| Formula | Space group | Functional | Effective mass of electrons [m₀] |
|---|---|---|---|
| TlMnGaF6 | P312 | r2SCAN+U | 0.56 |
| CF₄ | Cmc2₁, #36 | rev-vdW-DF2 | 0.68 |